DFT results

r2SCAN meta-GGA run on ZrNi in Pnma finished: zirconium 4d density of states at the Fermi energy per eV per zirconium atom = 0.73, nickel 3d density of states at the Fermi energy per eV per nickel atom = 0.23
r2SCAN meta-GGA run on intermetallic Na2HgPb in Cmcm finished: mercury 5d density of states at the Fermi energy per eV per mercury atom = 0.006, lead 6s density of states at the Fermi energy per eV per lead atom = 0.018, lead 6p density of states at the Fermi energy per eV per lead atom = 0.53